Simulation summary

When titanium (P6/mmm) is calculated with SCAN+rVV10, the unit cell volume is 50.72 Å³ and the number of atoms in the cell is 3.
When GaSCl (P21/m) is calculated with HSE06+D3, the unit-cell volume (Z = 2) is 154.3 Å³ and the volume per atom is 25.72 Å³.
We ran r2SCAN+rVV10 on MoCo2 (Cmcm) and found that its cell volume V is 140.0 Å³ and its number of formula units Z is 4.
We ran r2SCAN meta-GGA on Ta2O3Cl3 (P4/mmm) and found that its volume of the unit cell is 963.8 Å³ and its number of formula units Z is 4.
When AuCd2GaS4 (I-42m) is calculated with HSE06 hybrid DFT, the cell volume V is 373.8 Å³ and the number of formula units Z is 2.
When Ba2CrO4 (Cmce) is calculated with r2SCAN+U, the unit-cell volume (Z = 4) is 414.7 Å³ and the volume per atom is 14.81 Å³.
We ran r2SCAN meta-GGA on U6Se5S7 (Amm2) and found that its cell volume (36 atoms) is 788.8 Å³.
When L10 MnNi is calculated with rMS-RPBEl, the unit cell volume is 23.70 Å³ and the number of formula units Z is 1.
When cubic perovskite BaNbO3 (Pm-3m) is calculated with LDA+SOC, the unit cell volume is 66.13 Å³ and the number of atoms in the cell is 5.
When CeFeSi2 (Cmcm) is calculated with DFT (PBEsol), the unit cell volume is 263.6 Å³ and the number of formula units Z is 4.
We ran PET-MAD-S 1.6 (machine-learned potential) on Y3Au2Zn (P4/mmm) and found that its unit cell volume (Z = 1) is 138.2 Å³.
We ran DFT (PBEsol) on NaTlSe2 (P-6m2) and found that its unit-cell volume (4 atoms) is 111.8 Å³.
We ran BEEF-vdW on B19 AuCd (Pmma) (remark: doubtful: it relaxed to a cell whose proportions differ from the given one's by over 8%) and found that its cell volume is 80.91 Å³ and its number of atoms in the cell is 4.
We ran SOGGA on CaZn2Al2 (Fmmm) and found that its unit-cell volume (Z = 4) is 371.9 Å³.
When CsTlHgCl4 (P21/m) is calculated with r2SCAN+rVV10, the unit cell volume is 433.9 Å³, the number of formula units Z is 2 and the volume per atom is 30.99 Å³.
We ran DFT-LDA on Sr2CdAlBi4 (I-4m2) and found that its unit-cell volume is 458.9 Å³, its number of atoms in the cell is 16 and its volume per atom is 28.68 Å³.